Calculated properties

GaZn4Ag3Ba2 (#115) by r2SCAN -> magnitude of C_Q(Ga) 13.1 MHz, highest ν_NQR(Ga) 6.53 MHz